DFT results

With hybrid DFT (HSE06), we obtain for monoclinic AgInCl5 (space group C2/c) a calculated least direct gap of 1.63 eV.
Calculations on monoclinic Hf2TiSSe5 (space group Cm) (under 3 GPa pressure) with rVV10 yield a volume of 23 Å³/atom.
Calculations on hexagonal Y3Rh2IrZn3 (space group P-62m) with DFT (r2SCAN) yield a formation energy of -0.7 eV/atom.
With r2SCAN+U, we obtain for monoclinic La2CoHfO6 (space group P21/c) (temp. 300 K) a frequency below which heat is carried (50%) of 47 cm-1 and a frequency below which heat is carried (90%) of 154 cm-1.
With DFT (r2SCAN), we obtain for tetragonal Pd4CuAu (space group P4/mmm) a reflectance (450 nm) of 57 %, a reflectance (550 nm) of 64 %, a reflectance (633 nm) of 67 % and a reflectance (650 nm) of 68 %.
Calculations on monoclinic Ca3ZnAl3 (space group C2/m) with DFT (r2SCAN) yield an elastic constant (C44) of 36.4 GPa, an elastic constant (C55) of 25.3 GPa, an elastic constant (C66) of 27.3 GPa, an elastic constant (C15) of -1.3 GPa, an elastic constant (C25) of 1.8 GPa and an elastic constant (C35) of 2.4 GPa.
With DFT (r2SCAN), we obtain for hexagonal SrIr3Sn2 (space group P6/mmm) a daylight through a 10 nm film of 35 %, a width of hyperbolic range of 0.00 eV and a mean interband ε2 from 800 to 2500 nm of 30.
With DFT (r2SCAN), we obtain for orthorhombic GdAuZn2 (space group Cmcm) an electrons per atom (filled shells, Zn 3d) of 10 and a band centre from the Fermi level (filled shells, Zn 3d) of -7.39 eV.
With r2SCAN+rVV10, we obtain for hexagonal Rb2KBi (space group P63/mmc) a calculated band gap of 0.3 eV.
Calculations on Ba2CoPtN (space group P4/mmm) with r2SCAN with spin–orbit coupling yield an orbital moments (spins along c, Co) of 0.043 μB and an orbital moments (spins along a, Co) of 0.065 μB.
With r2SCAN+D3(BJ), we obtain for tellurium substituting for sulfur (Te_S) (next to 1 Ca and 3 Mo) in rhombohedral CaMo6S8 (space group R-3) (1 in every 16 substituted) (remark: doubtful: the average over energy may be far from the value at the Fermi level itself, and can even change the other way) a density of states within about 0.4 eV of the Fermi level of 0.460 states/eV per atom.
With DFT (r2SCAN), we obtain for stannite Cu2HgSiTe4 (space group I-42m) (+2% axial strain in the [100] direction) an energy relative to the unstrained cell of 1.458 meV/atom and a uniaxial stress, positive in tension of 0.868 GPa.